Computed values

Formula & Symmetry & Case & Method & Result & experimental value \\
\hline
RbTl2F8 & No. 12 & - & DFT (r2SCAN) & E_VBM − E_VBM(opposite spin) 0.04 eV; energy separation between the spin-up and spin-down conduction band minima 1.59 eV & - \\
Sr(BF4)(PF6) & No. 189 & - & DFT (r2SCAN) & atomic volume 13.1 Å³/atom & - \\
TaNi15Ge4 & P4/mmm & - & DFT (r2SCAN) & optical dielectric constant (real part, 633 nm) -12; optical dielectric constant (imaginary part, 633 nm) 28 & - \\
RbK2Au3P2 & No. 166 & - & r²SCAN+rVV10 & abs(C_Q) for K 0.331 MHz; highest ν_NQR(K) 0.165 MHz; P-site V_zz -0.97 ×10²¹ V/m²; (V_xx − V_yy)/V_zz at the P site 0.00 & - \\
SnSc4Te7 & P-3m1 & - & DFT (LDA) & atomic volume 28.0 Å³/atom & - \\
NaBiSn2S4 & Fmm2 & - & DFT (r2SCAN) & DOS at E_F 0.017 per eV per atom & - \\
strontium hafnate & No. 74 & conduction electrons & HSE06 with spin–orbit coupling & Seebeck coefficient (1e+18 cm⁻³ doping, 900 K) -610 uV/K; Seebeck coefficient (1e+19 cm⁻³ doping, 900 K) -413 uV/K; Seebeck coefficient (1e+20 cm⁻³ doping, 900 K) -228 uV/K; Seebeck coefficient (1e+21 cm⁻³ doping, 900 K) -112 uV/K & - \\
rhodium(III) oxide & No. 61 & - & hybrid DFT (HSE06) & calculated energy gap 2.40 eV & band gap 1.2 eV (III) \\